{"formula": "Ca2TeH2", "sg": "I4/mmm", "xc": "PET-MAD-S 1.6 (machine-learned potential)", "unit-cell volume (Z = 2) [Å³]": 188.5}
{"formula": "Cr1 Fe1 Sc1", "sg": "C2/m, #12", "xc": "DFT (r2SCAN)", "unit-cell volume [Å³]": 189.8, "number of formula units Z": 4}
{"formula": "Rb2GeTe2Se", "sg": "C2/m", "xc": "r²SCAN+rVV10", "unit-cell volume (24 atoms) [Å³]": 923.8}
{"formula": "LuTeCl", "sg": "P4/nmm", "xc": "SevenNet-l3i5 (machine-learned potential)", "unit-cell volume (6 atoms) [Å³]": 147.8}